Simulation summary

Task: estimate the DFT (r2SCAN) result for La<sub>2</sub>Ni<sub>3</sub> in Cmce (+2% uniaxial deformation along [001]).
Answer: theoretical energy band gap 0.0 eV

Q: What does DFT (r2SCAN) give for the (11-20) KRhTe<sub>2</sub> surface in R3m (10.2 Å slab) (remark: doubtful: the gap is so narrow that the bands may be crossed or inverted)?
A: The theoretical energy band gap is 0.1 eV.

Q: What does hybrid DFT (HSE06) give for Al<sub>4</sub>IrPt<sub>3</sub>Sr<sub>2</sub> in P-4m2?
A: The theoretical energy band gap is 0.0 eV.

Task: estimate the hybrid DFT (HSE06) result for Ca<sub>4</sub>OPSb in I4mm.
Answer: theoretical energy band gap 1.9 eV

Task: estimate the hybrid DFT (HSE06) result for CaLa<sub>2</sub>P<sub>4</sub>Ti in P2/m.
Answer: theoretical energy band gap 0.0 eV

Q: What does hybrid DFT (HSE06) give for O<sub>4</sub>RhTl<sub>5</sub> in C2/m?
A: The theoretical energy band gap is 0.0 eV.

Task: estimate the hybrid DFT (HSE06) result for CaBe4SiP2 in R-3m.
Answer: theoretical energy band gap 0.1 eV

Q: What does DFT (r2SCAN) give for Ag<sub>6</sub>Cu<sub>3</sub>Pd<sub>3</sub>Sn<sub>4</sub> in Cm?
A: The theoretical energy band gap is 0.0 eV.

Task: estimate the rVV10 result for a nanosheet of FGaS in P3m1 (2L) (remark: doubtful: the gap is so narrow that the bands may be crossed or inverted).
Answer: theoretical energy band gap 0.1 eV

Q: What does rVV10 give for PtSeTe in P-3m1 (-1.5% uniaxial deformation along [1-100])?
A: The theoretical energy band gap is 0.0 eV.

Q: What does hybrid DFT (HSE06) give for Cd<sub>13</sub>Cs<sub>12</sub>Te<sub>22</sub> in P2?
A: The theoretical energy band gap is 0.0 eV.

Q: What does hybrid DFT (HSE06) give for strontium thioaluminate (SrAl<sub>2</sub>S<sub>4</sub>) in I422 (fixed BaAl<sub>2</sub>S<sub>4</sub> cell)?
A: The theoretical energy band gap is 4.7 eV.

Task: estimate the hybrid DFT (HSE06) result for C<sub>9</sub>H<sub>23</sub>N<sub>3</sub>Si in P-1.
Answer: theoretical energy band gap 5.3 eV

Task: estimate the hybrid DFT (HSE06) result for ZrTiF6 in R-3m.
Answer: theoretical energy band gap 1.9 eV

Q: What does hybrid DFT (HSE06) give for zinc blende beryllium oxide?
A: The theoretical energy band gap is 8.7 eV.
As measured, BeO (P63mc) has a band gap of 10.4 eV.

Q: What does DFT (r2SCAN) give for Al<sub>5</sub>MgNi in P4/mmm?
A: The theoretical energy band gap is 0.0 eV.

Q: What does DFT (r2SCAN) give for AgIrCl2F4 in C2/m?
A: The theoretical energy band gap is 0.0 eV.

Task: estimate the HSE06+D3 result for CClN in Pmmn (pressurized to 1.5 GPa).
Answer: theoretical energy band gap 7.0 eV

Q: What does DFT (PBEsol) give for Hg<sub>2</sub>SeTe<sub>2</sub>Zn in Imm2 (pressurized to 1.5 GPa)?
A: The theoretical energy band gap is 0.0 eV.

Task: estimate the DFT-LDA result for F<sub>6</sub>NO<sub>2</sub>V in Cmmm (pressurized to 3 GPa).
Answer: theoretical energy band gap 3.2 eV

Q: What does hybrid DFT (HSE06) give for S<sub>8</sub>Ta<sub>4</sub>Ti in P6<sub>3</sub>/mmc?
A: The theoretical energy band gap is 0.0 eV.

Task: estimate the DFT (r2SCAN) result for AgF<sub>5</sub>RbY in C2/c.
Answer: theoretical energy band gap 3.4 eV

Task: estimate the DFT (r2SCAN) result for Pt<sub>3</sub>Y<sub>4</sub>Zn in Imm2.
Answer: theoretical energy band gap 0.0 eV

Task: estimate the hybrid DFT (HSE06) result for magnesium metasilicate post-perovskite in Cmcm.
Answer: theoretical energy band gap 7.0 eV
When MgSiO3 (enstatite, Pbca) is measured, the band gap is 8.8 eV (300 K, normal-incidence specular reflectance).

Task: estimate the r2SCAN+rVV10 result for Ba2GaTe in Cmcm.
Answer: theoretical energy band gap 0.0 eV

Q: What does hybrid DFT (HSE06) give for Sr2Ni2Si5Ge in Amm2 (at 4 GPa)?
A: The theoretical energy band gap is 0.0 eV.

Q: What does LAK give for tellurium-I (after r2SCAN+rVV10 structural relaxation)?
A: The theoretical energy band gap is 0.4 eV.
In experiments on it, the band gap is 0.34 eV (crystalline Te).

Task: estimate the DFT (r2SCAN) result for Ni<sub>4</sub>Ti<sub>3</sub>Zr<sub>2</sub> in P2<sub>1</sub>/c.
Answer: theoretical energy band gap 0.0 eV

Task: estimate the hybrid DFT (HSE06) result for wurtzite magnesium telluride ([11-20]–[1-100] shear strain: +4.5%).
Answer: theoretical energy band gap 3.2 eV
Measurements on unstrained MgTe (β, wurtzite, P63mc) find a band gap of 3.49 eV (direct).

Task: estimate the WC result for BaBiMg<sub>2</sub>Sb in Cm.
Answer: theoretical energy band gap 0.7 eV

Task: estimate the r2SCAN+rVV10 result for NaW2O2F9 in P2/c.
Answer: theoretical energy band gap 4.7 eV

Task: estimate the hybrid DFT (HSE06) result for ScPu2Br6 in C2/m.
Answer: theoretical energy band gap 0.9 eV